DFT results

We ran r2SCAN on NiMo2B2 (Immm) and found that its magnetic moment per formula unit is 0.00 μB. When Ta4Ni9Li10O24 (P1) is calculated with r2SCAN, the magnetic moment per formula unit is 2.00 μB. When NiPtBi (P-3m1) is calculated with r2SCAN+rVV10, the magnetic moment per formula unit is 0.37 μB. We ran PBEsol on NiAuO2 (R-3m) and found that its magnetic moment per formula unit is 0.85 μB. When Heusler Rh2MnGe is calculated with PBEsol, the magnetic moment per formula unit is 4.65 μB. When Mo2V2O11 (P1) is calculated with r2SCAN+U, the magnetic moment per formula unit is 0.00 μB. We ran r2SCAN+rVV10 on ZrFeCl6 (P-31c) and found that its magnetic moment per formula unit is 0.00 μB. When GaIn20Bi11Se48 (F222) is calculated with HSEsol, the magnetic moment per formula unit is 0.00 μB. When TcSn30TlSe32 (P1) is calculated with r2SCAN+rVV10, the magnetic moment per formula unit is 0.00 μB. We ran SCAN on Cu2BaB2O6 (I4/mcm) (remark: not the ground state) and found that its magnetic moment per formula unit is 2.00 μB. When ReSc3Y3Te2 (P-62m) is calculated with r2SCAN, the magnetic moment per formula unit is 0.00 μB. When VWBa2O6 (Fm-3m) is calculated with r2SCAN, the magnetic moment per formula unit is 0.00 μB. We ran r2SCAN on Fe3MgSi2O8 (C2/m) and found that its magnetic moment per formula unit is 0.00 μB. When Ni4MgSr (F-43m) is calculated with r2SCAN, the magnetic moment per formula unit is 1.46 μB. When UTl2CsBr6 (P21/c) is calculated with r2SCAN+U, the magnetic moment per formula unit is 3.0 μB. When GaY4La2Li2 (I4/mmm) is calculated with r2SCAN (remark: the magnetic order is undecided), the magnetic moment per formula unit is 0.00 μB. When Co2PdMn (P4mm) is calculated with r2SCAN (remark: another spin order may be lower), the magnetic moment per formula unit is 7.54 μB. When Bi4CdSe7 (P21/m) is calculated with r2SCAN+rVV10, the magnetic moment per formula unit is 0.00 μB. We ran r2SCAN+rVV10 on Bi4As2Se3 (P-3m1) and found that its magnetic moment per formula unit is 0.00 μB. When RuRh2Ba3O9 (R3m) is calculated with r2SCAN, the magnetic moment per formula unit is 2.00 μB. When RbNaSm2O4 (P63/mmc) is calculated with r2SCAN (remark: 4f moments left out), the magnetic moment per formula unit is 0.00 μB. We ran WC on Fe2Ca3O5Br2 (I4/mmm) (remark: other calculations of this phase find no net moment) and found that its magnetic moment per formula unit is 7.90 μB. When MnMg3Se4 (P-43m) is calculated with r2SCAN+rVV10, the magnetic moment per formula unit is 0.00 μB. We ran rev-vdW-DF2 on TiNF (P3m1) and found that its magnetic moment per formula unit is 0.00 μB.